Simulation summary

Cr5NiIr6 (Immm) by DFT (r2SCAN) -> hull distance 14 meV/atom, cohesive energy 5.62 eV/atom, D(E_F) 0.80 per eV per atom, unrenormalised electronic heat capacity coefficient 22.7 mJ/(mol K²), mass density 15.22 g/cm^3, ΔH_f (incl. SOC) -0.218 eV/atom
PtGa2 phase by DFT (r2SCAN) -> ΔV/V on formation from the elements -2.71 %, enthalpy of formation from the elements -182.34 kJ/mol, ΔE vs. competing phases -12.48 kJ/mol, modulus of elasticity in tension 66.700 GPa, B 135.4 GPa, shear modulus 23.5 GPa
Fr2UTe3 (C2/m) by r2SCAN+rVV10 -> hull distance 3 meV/atom, D(E_F) 0.21 per eV per atom, unrenormalised electronic heat capacity coefficient 3.00 mJ/(mol K²), mass density 6.55 g/cm^3, ΔH_f (incl. SOC) -1.159 eV/atom
URu4B4 (I41/acd) by DFT (r2SCAN) -> hull distance 0.0 meV/atom, cohesive energy 6.65 eV/atom, D(E_F) 0.06 per eV per atom, unrenormalised electronic heat capacity coefficient 1.17 mJ/(mol K²), mass density 10.87 g/cm^3, ΔH_f (incl. SOC) -0.502 eV/atom; vs experiment: URu4B4 (phase not stated): Sommerfeld coefficient 170.1 mJ/(mol K²)
SrCoPH (P4/nmm) by DFT (r2SCAN) -> hull distance 0.0 meV/atom, cohesive energy 3.86 eV/atom, D(E_F) 0.24 per eV per atom, unrenormalised electronic heat capacity coefficient 2.20 mJ/(mol K²), mass density 4.67 g/cm^3
RbGa3(SeO3)2F6 (P63mc) by DFT (r2SCAN) -> isochoric heat capacity C_V at T = 50 K 77 J/(mol K), isochoric heat capacity C_V at T = 100 K 167 J/(mol K), isochoric heat capacity C_V at T = 200 K 292 J/(mol K), isochoric heat capacity C_V at T = 298 K 355 J/(mol K), isochoric heat capacity C_V at T = 600 K 418 J/(mol K), isochoric heat capacity C_V at T = 1000 K 437 J/(mol K)
YFe2CoC (P4/mmm) by PBEsol+DMFT -> electronic specific heat coefficient C_el/T 27.030 mJ/(mol K²)
Fe2RhPt4Cu (P4mm) by DFT (r2SCAN) -> hull distance 67 meV/atom, cohesive energy 5.41 eV/atom, D(E_F) 0.57 per eV per atom, unrenormalised electronic heat capacity coefficient 10.64 mJ/(mol K²), mass density 15.69 g/cm^3, ΔH_f (incl. SOC) -0.220 eV/atom
TiMoS3Se (P3m1) by PBEsol+DMFT -> electronic specific heat coefficient C_el/T 3.852 mJ/(mol K²)
SiSeS (P21/c) by a learned potential, harmonic, on a structure that the potential relaxed and DFT didn't -> MLIP ratio of the top to the bottom of the first phonon gap (1 if gapless) 1.26, zero-point vibrational energy (ZPVE) from a machine-learning interatomic potential 50.0 meV/atom, vibrational contribution to the entropy at T = 298 K (ML potential) 84.0 J/(mol K)
Sc6Zn23Ge (Fm-3m) by DFT (r2SCAN) -> hull distance 0.0 meV/atom, cohesive energy 2.42 eV/atom, D(E_F) 0.34 per eV per atom, unrenormalised electronic heat capacity coefficient 23.7 mJ/(mol K²), mass density 6.56 g/cm^3
TaRu7 (Fm-3m) by PBEsol+DMFT -> electronic specific heat coefficient C_el/T 19.672 mJ/(mol K²)
Ta4Ru (I4/m) by DFT (r2SCAN) -> hull distance 8 meV/atom, cohesive energy 7.88 eV/atom, D(E_F) 0.57 per eV per atom, unrenormalised electronic heat capacity coefficient 6.70 mJ/(mol K²), mass density 16.1 g/cm^3, ΔH_f (incl. SOC) -0.263 eV/atom
Fe2Rh3Zn (P4/mmm) by DFT (r2SCAN) -> hull distance 0.0 meV/atom, cohesive energy 4.88 eV/atom, D(E_F) 0.21 per eV per atom, unrenormalised electronic heat capacity coefficient 3.00 mJ/(mol K²), mass density 10.05 g/cm^3
LiFeN (Pmn21) by PBEsol+DMFT -> electronic specific heat coefficient C_el/T 9.504 mJ/(mol K²)
amorphous Fe49Co31B20 by DFT (r2SCAN) (remark: a learned potential made the glass) -> vibrational entropy at 300 K 3.01 k_B per atom, ZPVE 49.0 meV/atom
CaSe2O5 (Pbcn) by DFT (r2SCAN) -> isochoric heat capacity C_V at T = 50 K 39.2 J/(mol K), isochoric heat capacity C_V at T = 100 K 79.2 J/(mol K), isochoric heat capacity C_V at T = 200 K 128.0 J/(mol K), isochoric heat capacity C_V at T = 298 K 153.6 J/(mol K), isochoric heat capacity C_V at T = 600 K 184.0 J/(mol K), isochoric heat capacity C_V at T = 1000 K 193.6 J/(mol K)
GaAsO4 (I41md) by DFT (r2SCAN) -> vibrational entropy at 50 K 2.4 J/(mol K), vibrational entropy at 100 K 15.6 J/(mol K), vibrational entropy at 200 K 52.8 J/(mol K), vibrational entropy at 298 K 88.8 J/(mol K), vibrational entropy at 600 K 174.0 J/(mol K), vibrational entropy at 1000 K 245.4 J/(mol K)
In3GaBi (P21/m) by r2SCAN+rVV10 -> hull distance 58 meV/atom, cohesive energy 2.66 eV/atom, D(E_F) 0.34 per eV per atom, unrenormalised electronic heat capacity coefficient 4.00 mJ/(mol K²), mass density 7.80 g/cm^3, ΔH_f (incl. SOC) 0.045 eV/atom
Ca2CuIn6Sn2 (P4/mmm) by DFT (r2SCAN) -> hull distance 37 meV/atom, cohesive energy 2.94 eV/atom, D(E_F) 0.47 per eV per atom, unrenormalised electronic heat capacity coefficient 12.1 mJ/(mol K²), mass density 6.54 g/cm^3, ΔH_f (incl. SOC) -0.310 eV/atom
HfTaFe (I4mm) by DFT (r2SCAN) -> hull distance 96 meV/atom, cohesive energy 6.36 eV/atom, D(E_F) 0.75 per eV per atom, unrenormalised electronic heat capacity coefficient 5.31 mJ/(mol K²), mass density 13.81 g/cm^3, ΔH_f (incl. SOC) -0.047 eV/atom
Np2AsON (P3m1) by DFT (r2SCAN) -> hull distance 0.0 meV/atom, cohesive energy 5.97 eV/atom, D(E_F) 0.17 per eV per atom, unrenormalised electronic heat capacity coefficient 2.05 mJ/(mol K²), mass density 10.95 g/cm^3, ΔH_f (incl. SOC) -2.137 eV/atom
YVO4 (I41/amd) by DFT-PBEsol -> minimum optical phonon frequency ω_min at the Γ point (imaginary modes negative) 87.88 cm-1, average linear CTE at room temperature 3.815 10⁻⁶/K, heat-capacity-weighted average of the mode Grüneisen parameters at room temperature 0.664, C_P(T = 300 K) 111.72 J/(mol K), standard entropy at 298.15 K 115.50 J/(mol K); vs experiment: linear thermal expansion coefficient 7.3 10⁻⁶/K, heat capacity 104 J/(mol K) (single crystal, 300 K)
La3Fe2Si7 (Cmmm) by DFT (r2SCAN) -> hull distance 156 meV/atom, cohesive energy 4.92 eV/atom, D(E_F) 0.38 per eV per atom, unrenormalised electronic heat capacity coefficient 10.7 mJ/(mol K²), mass density 5.30 g/cm^3